DFT results

crystal, space group, system, functional, remark, result
Ag₂TeI₄, #87, +1.6% biaxial (100) strain at constant perpendicular cell length, DFT-HSE06, -, "calculated minimum direct band gap 2.468 eV; strain energy Es 1.161 meV/atom; average in-plane normal stress (+ tensile, − compressive) 0.282 GPa"
gamma-MnP₄, -, "S_P defect, 4a site (0.2, 0.25, 0.44), most favorable growth conditions for the defect", r2SCAN with HSE06 band edges, further charges may be stable, defect formation energy at the valence band maximum (q = +1) 0.23 eV; defect formation energy at the valence band maximum (q = 0) 1.30 eV
Co₂Fe₃Cr(PO₄)₆, #146, -, r2SCAN+U, -, magnetic moment on the chromium atom 1.54 μ_B
BaBr4, P-1, -, r2SCAN+rVV10, -, energy separation between the two highest valence bands 0.20 eV
intermetallic Co₂Ni₈Rh, #12, -, DFT-r2SCAN, -, second-order elastic constant C11 370 GPa; second-order elastic constant C12 185 GPa; second-order elastic constant C13 111 GPa; second-order elastic constant C22 298 GPa; second-order elastic constant C23 194 GPa; second-order elastic constant C33 368 GPa
C40 NbSi2, P6222, -, rSCAN, -, density of states N(E) averaged over approximately EF ± 0.2 eV 0.353 states/eV per atom
a-Bi₁₂.₈Al₇Te₁₆.₈O₆₃.₄, -, -, r2SCAN+rVV10, a learned potential made the glass; this method failed its lab check; its conductivities tend to be low, κAF(100 K) 0.268 W/(m K); κAF(150 K) 0.346 W/(m K); κAF(200 K) 0.401 W/(m K); κAF(250 K) 0.441 W/(m K); κAF(400 K) 0.506 W/(m K); κAF(500 K) 0.527 W/(m K)
1T-SnSe2, P-3m1, at 600 K, r2SCAN+rVV10, -, median MFP of heat-carrying phonons 15 nm; median vg of heat-carrying phonons 2.3 km s⁻¹; thermal-conductivity-weighted median phonon lifetime 5.1 ps
zinc-blende AlP, #216, +1% uniaxial deformation along [110], DFT-PBEsol, -, volume 20.6 Å3/atom
Mo₂S₂SeTe, #156, (0001)-plane biaxial strain: -2%, r2SCAN+rVV10, -, "orientationally averaged effective hole mass (harmonic average) 1.276 mₑ; strain energy Es 12.75 meV/atom; average in-plane normal stress (+ tensile, − compressive) -5.028 GPa"
Ca₄TaN₄ (calcium tantalum nitride), #2, -, DFT-r2SCAN, -, square root of the per-axis mean-square displacement (MSD) of Ca at 0 K 0.048 Å; square root of the per-axis mean-square displacement (MSD) of Ta at 0 K 0.028 Å; square root of the per-axis mean-square displacement (MSD) of N at 0 K 0.059 Å
KMnCl₃ (potassium manganese chloride), #221, (111)-plane biaxial strain: -2%, HISS, -, average electron effective mass 0.35 mₑ